With r2SCAN+U, we obtain for Mn(SO4)(OH) in C2/c a conventional cell volume (Z = 4) of 353.0 Å³.

With r2SCAN+D4, we obtain for chalcostibite CuSbS2 in Pnma a conventional cell volume of 329.0 Å³ and a number of formula units Z of 4.

With LDA, we obtain for 1T-SnSe2 in #164 a conventional cell volume of 74.06 Å³ and a number of atoms in the cell of 3.

Calculations on Fe6CoSi in #123 with r²SCAN yield a conventional cell volume (8 atoms) of 91.28 Å³.

Calculations on ZrIr4Sn6 in I-42m with r²SCAN yield a conventional cell volume (Z = 2) of 465.6 Å³ and a volume per atom of 21.16 Å³.

With MACE-MPA-0 (machine-learned potential), we obtain for LiAl2TaO6 in #58 a conventional cell volume of 203.4 Å³ and a number of formula units Z of 2.

With LDA, we obtain for SbAsOS2 in #36 a conventional cell volume (20 atoms) of 387.9 Å³.

With BEEF-vdW, we obtain for NaHS in #11 a conventional cell volume of 105.7 Å³ and a number of formula units Z of 2.

Calculations on MoSeTe in #186 with PET-OMAD-S+D3(BJ) (machine-learned potential) yield a conventional cell volume of 123.6 Å³ and a number of atoms in the cell of 6.

With r2SCAN+U, we obtain for LiCu2VO4 in I-42m a conventional cell volume of 180.6 Å³ and a number of atoms in the cell of 16.

With r2SCAN+D3(BJ), we obtain for HfZr2S2Se2Te2 in #5 a conventional cell volume (Z = 2) of 488.1 Å³.

Calculations on Li2MoO4 in #227 with PBE yield a conventional cell volume (56 atoms) of 618.2 Å³.

Calculations on Y4AsO4Cl in #10 with MACE-MPA-0 (machine-learned potential) yield a conventional cell volume of 176.2 Å³ and a number of formula units Z of 1.

With r²SCAN, we obtain for Zr3Ga2N2 in #164 a conventional cell volume of 109.8 Å³ and a number of atoms in the cell of 7.

With HSE06, we obtain for CsAs3O8 in #15 a conventional cell volume of 709.4 Å³, a number of atoms in the cell of 48 and a volume per atom of 14.78 Å³.

Calculations on MgHgSe2 in #122 with r2SCAN+rVV10 yield a conventional cell volume (16 atoms) of 438.9 Å³.